[PBE] trigonal Al4TiC4 [P-3m1, trigonal]: conventional cell volume (18 atoms) = 203.0 Å³, volume per atom = 11.28 Å³
[PET-MAD-S 1.6 (machine-learned potential)] orthorhombic BAl3As4 [Amm2, orthorhombic]: unit cell volume (Z = 2) = 328.6 Å³
[PET-OMat-S (machine-learned potential)] TaTi2C2 [P63/mmc]: volume of the unit cell (Z = 2) = 127.8 Å³
[HSE06] In2PSb [I-42d]: volume of the unit cell = 479.7 Å³, number of atoms in the cell = 16, volume per atom = 29.98 Å³
[r²SCAN+D3(BJ)-ATM] triclinic C6H6Cl2N2O [P-1, triclinic]: unit cell volume (Z = 2) = 380.5 Å³
[r²SCAN+rVV10] rhombohedral TlCeSe2 [R-3m, rhombohedral]: volume of the unit cell (hexagonal axes) = 372.1 Å³, number of atoms in the cell = 12, volume per atom = 31.01 Å³
[r²SCAN+rVV10] tetragonal BaOs2B2 [I4/mmm, tetragonal]: conventional cell volume = 181.7 Å³, number of atoms in the cell = 10
[mBEEF] monoclinic Hg2Ge2P3Bi [C2, monoclinic]: cell volume = 400.5 Å³, number of formula units Z = 2
[PBEsol] tetragonal Hf2FeN2 [I4/mmm, tetragonal]: conventional cell volume (Z = 2) = 113.5 Å³, volume per atom = 11.35 Å³
[r²SCAN] trigonal ZnHg4S5 [P3m1, trigonal]: unit cell volume = 496.1 Å³, number of formula units Z = 2
[r²SCAN] orthorhombic La2AlCr2N5 [Cmmm, orthorhombic]: unit cell volume (Z = 2) = 279.6 Å³
[PBEsol] omega-phase Nb: unit-cell volume (3 atoms) = 53.38 Å³